- Al3InN3Sb (P3m1, No. 156): HSE06 hybrid DFT lowest zone-center optical phonon frequency (negative if imaginary) 24.81 1/cm
- cooperite (PtS), +1.5% shear strain between [110] and [001]: PET-MAD-S 1.6 (machine-learned potential) lowest zone-center optical phonon frequency (negative if imaginary) 106.9 1/cm
- Li2ZnSi (F-43m): DFT (PBEsol) lowest zone-center optical phonon frequency (negative if imaginary) 225.9 1/cm
- N (C2/c, No. 15), at 6 GPa: PBEsol+D3(BJ) lowest zone-center optical phonon frequency (negative if imaginary) 118.6 1/cm
- osmium antimonide (OsSb4) (C2221, No. 20): r2SCAN meta-GGA lowest zone-center optical phonon frequency (negative if imaginary) 68.34 1/cm
- cubic ZrO2: r2SCAN meta-GGA lowest zone-center optical phonon frequency (negative if imaginary) 243.2 1/cm
- W (Pm-3n), +1.5% biaxial strain in the (001) plane: GFN1-xTB (tight binding) lowest zone-center optical phonon frequency (negative if imaginary) 20.90 1/cm
- Y-Cu-In compound YCuIn5 (P4/mmm, No. 123): r2SCAN meta-GGA lowest zone-center optical phonon frequency (negative if imaginary) 62.18 1/cm
- zirconium tin boride (Zr2SnB) (R-3m, No. 166): MACE-MPA-0 (machine-learned potential) lowest zone-center optical phonon frequency (negative if imaginary) 64.04 1/cm
- Hf-Ti-Pt compound Hf2TiPt9 (P-3m1, No. 164), -2.25% biaxial strain in the (0001) plane, other dimensions held: r2SCAN meta-GGA lowest zone-center optical phonon frequency (negative if imaginary) 75.08 1/cm
- InBN2 (P-4m2, No. 115): PET-MAD-S 1.6 (machine-learned potential) lowest zone-center optical phonon frequency (negative if imaginary) 243.3 1/cm
- K3Sr3P2Sb (P-62m): PET-OMAD-S (machine-learned potential) lowest zone-center optical phonon frequency (negative if imaginary) -59.01 1/cm